Calculations on Li4CuCl5 (C2/c) with r²SCAN+rVV10 yield a magnetic moment per formula unit of 0.00 μB.

With OFR2, we obtain for Cr3Al (Fm-3m) (remark: doubtful) a magnetic moment per formula unit of 2.97 μB.

With PBEsol+SOC, we obtain for Co7Al (Fm-3m) a magnetic moment per formula unit of 10.07 μB.

Calculations on ZrCuGeSb (P4/nmm) with GGA-PBE yield a magnetic moment per formula unit of 0.00 μB.

With r²SCAN, we obtain for spinel magnesium scandium selenide a magnetic moment per formula unit of 0.00 μB.

Calculations on Rb2AgPbBiTe4 (P3m1) with r²SCAN+rVV10 yield a magnetic moment per formula unit of 0.00 μB.

With r²SCAN+rVV10, we obtain for HgOS (Ama2) a magnetic moment per formula unit of 0.00 μB.

With r²SCAN+U, we obtain for Sr2CaCu6(BO3)6 (C2) a magnetic moment per formula unit of 0.00 μB.

With r²SCAN, we obtain for anhydrite (CaSO4) (Cmcm) a magnetic moment per formula unit of 0.00 μB.

Calculations on FeAlN2O8 (C2) with B3LYP (remark: another spin order may be lower) yield a magnetic moment per formula unit of 5.00 μB.

With HSE, we obtain for tetragonal double perovskite strontium zinc tungstate a magnetic moment per formula unit of 0.00 μB.

Calculations on Fe3O4 (iron(II,III) oxide) (P2/m) with r²SCAN+U yield a magnetic moment per formula unit of 0.00 μB.

With PBEsol+SOC, we obtain for Sr3FeSn2O9 (P-3m1) a magnetic moment per formula unit of 3.96 μB.

With r²SCAN, we obtain for Ra4OF6 (P42/nmc) a magnetic moment per formula unit of 0.00 μB.

With r²SCAN, we obtain for Mg2ZnAs2 (P3m1) a magnetic moment per formula unit of 0.00 μB.

With r²SCAN+rVV10, we obtain for Pd4Zn2GaAl (R-3m) a magnetic moment per formula unit of 0.00 μB.

Calculations on NaLi2CrO4 (I-42m) with LDA+U (remark: other calculations of this phase find no net moment) yield a magnetic moment per formula unit of 1.00 μB.

With r²SCAN, we obtain for RbK7Ta8O24 (Pm-3m) a magnetic moment per formula unit of 0.00 μB.

Calculations on Hf3V3Nb2Co4 (I4/mmm) with HSE (remark: another spin order may be lower) yield a magnetic moment per formula unit of 7.39 μB.

With PBE+U, we obtain for Eu3Ir3Sb4 (I-43d) (remark: another spin order may be lower) a magnetic moment per formula unit of 21.27 μB.

Calculations on Y3Fe2Mg (P4/mmm) with LDA (remark: doubtful) yield a magnetic moment per formula unit of 0.00 μB.

Calculations on Mn2CrCGe (I4/mcm) with vdW-DF (remark: other calculations of this phase find no net moment) yield a magnetic moment per formula unit of 3.74 μB.

Calculations on HfFeAl (Cmcm) with r²SCAN yield a magnetic moment per formula unit of 0.00 μB.

With r²SCAN, we obtain for CuSnCl6 (R-3) (remark: another spin order may be lower) a magnetic moment per formula unit of 1.00 μB.

Calculations on ZrFeSi (Pnma) with GGA-PBEsol yield a magnetic moment per formula unit of 0.00 μB.

With r²SCAN, we obtain for MnZrF6 (manganese hexafluorozirconate) (R-3) a magnetic moment per formula unit of 0.00 μB.

With r²SCAN, we obtain for VWP2 (P63/mmc) a magnetic moment per formula unit of 0.00 μB.

Calculations on Mg4Se3S (R3m) with r²SCAN+rVV10 yield a magnetic moment per formula unit of 0.00 μB.

With r²SCAN+U, we obtain for Mg30CoNbO32 (P4/mmm) a magnetic moment per formula unit of 0.00 μB.

With r²SCAN, we obtain for Pu3Al (Pm-3m) a magnetic moment per formula unit of 17.55 μB.

Calculations on Cd4MnSe4Te (I-4) with r²SCAN yield a magnetic moment per formula unit of 5.0 μB.

Calculations on Hg2Ru2O7 pyrochlore with HSE06+D3 yield a magnetic moment per formula unit of 0.00 μB.